Calculated properties

rhombohedral AlBP₂ (R3m), uniaxially strained by -1% along [112̄0]
functional: r²SCAN
calculated band gap: 0.55 eV

monoclinic CdO₆Pb₂W (Cm)
functional: HSE
calculated minimum direct band gap: 3.85 eV

filled skutterudite CaOs4Sb12 (Im-3)
functional: a learned potential, quasi-harmonic to first order, on a structure that the potential relaxed and DFT didn't
thermal expansion coefficient along the c axis at 300 K from a machine-learned potential: 7.9 10⁻⁶/K

trigonal AsI₂SbTe₂ (P3m1)
functional: r2SCAN+rVV10
enthalpy of formation: -0.18 eV atom⁻¹